r²SCAN gives Cr2MnAuN (Pmm2) a largest spin moment within a sphere of 3.36 μB.
r²SCAN predicts that cubic MgCr4Se8 (F-43m) (absolute temperature 300 K) (remark: metallic, and in good metals electrons carry most of the heat; the lattice part leaves out scattering by electrons, so may be too high) has a lattice thermal conductivity of 3.7 W/(m K), an isotopically pure lattice thermal conductivity of 3.7 W/(m K), a lattice thermal conductivity in 100 nm grains of 2.2 W/(m K), a lattice thermal diffusivity of 2.1 mm²/s, an isochoric heat capacity of 1.77 MJ/(m³ K) and a heat capacity weighted anharmonic linewidth percent of frequency of 1.4.
r²SCAN+rVV10 predicts that La4IrTe2Se (P2/m) has a unscreened plasma energy of free electrons of 2.30 eV, a least unscreened plasma energy over polarisations of 1.84 eV, a lowest plasmon of 13.43 eV, a sunlight absorbed by an opaque piece of 65 %, a daylight through a 10 nm film of 56 % and a width of hyperbolic range of 0.00 eV.
r²SCAN with HSE06 band edges predicts that nitrogen on the oxygen site (NO) in cubic Sc3Ga5O12 (Ia-3d) (under the most favorable growth conditions for the defect) (remark: further charges may be stable) has a formation energy with Fermi level at valence band top (charge +3) of -2.12 eV, a formation energy with Fermi level at valence band top (charge +2) of -1.06 eV, a formation energy with Fermi level at valence band top (charge +1) of 0.61 eV, a formation energy with Fermi level at valence band top (charge 0) of 2.79 eV and a formation energy with Fermi level at valence band top (charge -1) of 4.93 eV.
SOGGA predicts that C4H5N3O2 (P1) (-1% uniaxial strain along [010]) has a hole mass (harmonic mean over directions) of 1.704 m_e.
r²SCAN+rVV10 and r²SCAN gives CdMoTeO6 (P-421m) an elastic constant (C11) of 123 GPa, an elastic constant (C12) of 90.1 GPa, an elastic constant (C13) of 31.4 GPa, an elastic constant (C33) of 90.2 GPa, an elastic constant (C44) of 19.0 GPa and an elastic constant (C66) of 44.6 GPa.
r²SCAN+U+rVV10 predicts that the (110) facet of orthorhombic CuGaO2 (Pna21) (remark: may be polar) has a surface energy of 1.2 J/m2.
GGA-PBEsol gives monoclinic Sr4Al2Ge2BiAs (Pm) a volume of 30 Å³/atom.
r²SCAN+rVV10 gives NaTl2YBr6 (P21/c) an electrons per atom (filled shells, Tl 6s) of 2.0, a band centre from the valence band top (filled shells, Tl 6s) of -3.09 eV, an electrons per atom (filled shells, Tl 6p) of 0.8, an electrons per atom (filled shells, Y 4d) of 1.7, an electrons per atom (filled shells, Br 4p) of 5.4 and a band centre from the valence band top (filled shells, Br 4p) of -1.49 eV.
r²SCAN gives tetragonal NbTa3 (P42/mmc) a volume of 18 Å³/atom.
HSE06 + spin-orbit coupling gives the In0.3125Al0.3125Ga0.375P/GaAs0.75P0.25 heterojunction, coherently strained to (001)-oriented GaAs0.75P0.25 an electron barrier from the first layer into the second of 0.025 eV, a hole barrier from the first layer into the second of -0.544 eV, a calculated first layer's gap of 2.155 eV and a calculated second layer's gap of 1.636 eV.
the study of a defect (r²SCAN, along one configuration coordinate) predicts that nitrogen on the oxygen site (NO) in cubic Mg6NiO8 (Fm-3m) has a width of the defect's emission band at half its height, at 300 K of 0.56 eV and a defect's Huang-Rhys factor of 12.0.